Q: What does r2SCAN give for MgPd5P [P4/mmm, No. 123]?
A: The average Mg Bader charge is 1.62 e, the average Pd Bader charge is -0.34 e and the average P Bader charge is 0.08 e.

Q: What does r2SCAN+rVV10 and r2SCAN give for magnesium selenide (MgSe) [R3m, No. 160]?
A: The position of the strongest infrared absorption band is 278 cm⁻¹, the IR intensity of the most intense mode is 332 km/mol, the total IR intensity is 565 km/mol and the highest infrared-active longitudinal optical mode frequency is 346 cm⁻¹.

Task: estimate the r2SCAN+rVV10 result for Ni(111)/Ta2O5(100) (remark: this method failed a lab check: a work of adhesion's change between two substrates).
Answer: interfacial cleavage energy 1.32 J m⁻², work of adhesion (capped at twice the metal surface energy) 1.32 J m⁻² and contact angle θ 118 deg

Q: What does r2SCAN give for CsCr5Se8 [C2/m, No. 12]?
A: The theoretical band gap is 0.50 eV.

Task: estimate the r2SCAN result for Sc2InO [Cmcm, No. 63].
Answer: atomic volume 17.5 Å3/atom

Task: estimate the r2SCAN+U result for SrUVO6 [P312].
Answer: atomic volume 14.7 Å3/atom

Q: What does PBEsol give for FeCo2Ni2 [P4/m, No. 83] (1 + 1 superlattice)?
A: The theoretical band gap is 0.00 eV.

Q: What does r2SCAN give for Mg3MoO6 [R-3, No. 148]?
A: The electron effective mass is 3.33 mₑ.